First-principles data

At the DFT-PBEsol level, Cr<sub>7</sub>Re<sub>6</sub> (R-3m, no. 166) shows a conventional cell volume (hexagonal axes) of 494.9 Å³ and a number of atoms in the cell of 39. At the PET-OMAD-S+D3(BJ) (machine-learned potential) level, BiSb<sub>3</sub>Se<sub>2</sub>Te<sub>3</sub>S (Cm, no. 8) shows a conventional cell volume (Z = 2) of 546.8 Å³. According to DFT-PBEsol, BaVAsO<sub>6</sub> (P312, no. 149) has a conventional cell volume (Z = 1) of 124.1 Å³. According to optPBE-vdW, Pb<sub>2</sub>CrSbO<sub>6</sub> (C2/m, no. 12) has a conventional cell volume (Z = 2) of 259.9 Å³ and a volume per atom of 13.00 Å³. According to DFT-r2SCAN, DyPdCu<sub>4</sub> (F-43m, no. 216) has a conventional cell volume (24 atoms) of 342.2 Å³ and a volume per atom of 14.26 Å³. At the r2SCAN+rVV10 level, NiIrGe<sub>2</sub> (P2<sub>1</sub>, no. 4) shows a conventional cell volume of 108.8 Å³, a number of atoms in the cell of 8 and a volume per atom of 13.60 Å³. According to DFT-PBE, Ca<sub>6</sub>SnPbO<sub>2</sub> (Fm-3m, no. 225) has a conventional cell volume of 920.1 Å³ and a number of atoms in the cell of 40. According to DFT-HSE06, GaAl3O6 (Imm2) has a conventional cell volume (80 atoms) of 766.4 Å³. At the DFT-r2SCAN level, GdNiGa<sub>2</sub> (Cmmm, no. 65) shows a conventional cell volume of 289.8 Å³ and a number of atoms in the cell of 16. According to r2SCAN+D3(BJ), alpha-MgCl2 (R-3m) has a conventional cell volume (hexagonal axes) of 198.8 Å³ and a number of atoms in the cell of 9. According to DFT-PBE, ScHf<sub>2</sub>O<sub>6</sub> (P4<sub>2</sub>/mnm, no. 136) has a conventional cell volume (18 atoms) of 232.2 Å³ and a volume per atom of 12.90 Å³. According to DFT-PBE, face-centered cubic tantalum has a conventional cell volume of 75.07 Å³ and a number of atoms in the cell of 4.